Calculated properties

formula	space group	method	calculated energy gap [eV]
Ba2YAuO6	Fm-3m	DFT (LDA)	1.84
C8H20Cl2N2O3Pt	P-1	hybrid DFT (HSE06)	4.10